DFT results

DFT (r2SCAN) run on Zn3Cu2Gd (P6/mmm) finished: bare intraband plasma frequency ħω_p = 5.24 eV, unscreened plasma energy (minimum over polarisation directions) = 4.69 eV, energy of the lowest plasmon mode = 12.71 eV, −ε′/ε″ (633 nm) = 0.73, solar absorptance of an opaque sample = 33 %, luminous transmittance T_lum for a 10 nm thin film = 39 %
DFT (r2SCAN) run on Sc2MnRh5B2 (P4/mbm) finished: bare intraband plasma frequency ħω_p = 3.19 eV, unscreened plasma energy (minimum over polarisation directions) = 2.17 eV, energy of the lowest plasmon mode = 13.43 eV, solar absorptance of an opaque sample = 46 %, luminous transmittance T_lum for a 10 nm thin film = 25 %, width of the hyperbolic frequency range = 0.00 eV
DFT (r2SCAN) run on Au5Ag2Cu2 (C2/m) finished: bare intraband plasma frequency ħω_p = 7.51 eV, unscreened plasma energy (minimum over polarisation directions) = 7.12 eV, −ε′/ε″ (633 nm) = 1.6, solar absorptance of an opaque sample = 22 %, luminous transmittance T_lum for a 10 nm thin film = 43 %, width of the hyperbolic frequency range = 0.00 eV
DFT (r2SCAN) run on LaPd6Al4 (P-6m2) finished: bare intraband plasma frequency ħω_p = 4.04 eV, unscreened plasma energy (minimum over polarisation directions) = 3.75 eV, energy of the lowest plasmon mode = 15.16 eV, −ε′/ε″ (633 nm) = 0.26, solar absorptance of an opaque sample = 40 %, luminous transmittance T_lum for a 10 nm thin film = 31 %
DFT (r2SCAN) run on Ga2ZnAu4 (R-3m) finished: bare intraband plasma frequency ħω_p = 7.86 eV, unscreened plasma energy (minimum over polarisation directions) = 7.42 eV, energy of the lowest plasmon mode = 11.10 eV, −ε′/ε″ (633 nm) = 0.85, solar absorptance of an opaque sample = 21 %, luminous transmittance T_lum for a 10 nm thin film = 23 %
DFT (r2SCAN) run on In4AuNi (P4/mmm) finished: bare intraband plasma frequency ħω_p = 7.17 eV, unscreened plasma energy (minimum over polarisation directions) = 6.74 eV, energy of the lowest plasmon mode = 11.53 eV, −ε′/ε″ (633 nm) = 0.01, solar absorptance of an opaque sample = 28 %, luminous transmittance T_lum for a 10 nm thin film = 17 %
DFT (r2SCAN) run on Sr2ZrIrO6 (Fm-3m) finished: bare intraband plasma frequency ħω_p = 2.17 eV, energy of the lowest plasmon mode = 1.05 eV, optical transparency window width ΔE above the plasmon = 2.23 eV, solar absorptance of an opaque sample = 80 %, luminous transmittance T_lum for a 10 nm thin film = 96 %, avg. Im ε_inter for λ from 800 to 2500 nm = 0.20
DFT (r2SCAN) run on ZnPt2Rh2 (C2/m) finished: bare intraband plasma frequency ħω_p = 3.69 eV, unscreened plasma energy (minimum over polarisation directions) = 3.23 eV, −ε′/ε″ (633 nm) = 0.49, solar absorptance of an opaque sample = 28 %, luminous transmittance T_lum for a 10 nm thin film = 12 %, width of the hyperbolic frequency range = 0.00 eV
DFT (r2SCAN) run on CuZrLa (Cmcm) finished: bare intraband plasma frequency ħω_p = 3.31 eV, unscreened plasma energy (minimum over polarisation directions) = 2.19 eV, energy of the lowest plasmon mode = 12.35 eV, −ε′/ε″ (633 nm) = 0.03, solar absorptance of an opaque sample = 39 %, luminous transmittance T_lum for a 10 nm thin film = 20 %
DFT (r2SCAN) run on Zr2P (Pnma) finished: bare intraband plasma frequency ħω_p = 2.64 eV, unscreened plasma energy (minimum over polarisation directions) = 2.31 eV, energy of the lowest plasmon mode = 18.30 eV, solar absorptance of an opaque sample = 46 %, luminous transmittance T_lum for a 10 nm thin film = 26 %, width of the hyperbolic frequency range = 0.00 eV
DFT (r2SCAN) run on Zn2La3Ge4 (C2/m) finished: bare intraband plasma frequency ħω_p = 3.14 eV, unscreened plasma energy (minimum over polarisation directions) = 2.54 eV, energy of the lowest plasmon mode = 13.77 eV, solar absorptance of an opaque sample = 48 %, luminous transmittance T_lum for a 10 nm thin film = 29 %, width of the hyperbolic frequency range = 0.00 eV
DFT (r2SCAN) run on SnPd4Y (Pbam) finished: bare intraband plasma frequency ħω_p = 4.12 eV, unscreened plasma energy (minimum over polarisation directions) = 3.34 eV, energy of the lowest plasmon mode = 10.68 eV, −ε′/ε″ (633 nm) = 0.34, solar absorptance of an opaque sample = 38 %, luminous transmittance T_lum for a 10 nm thin film = 32 %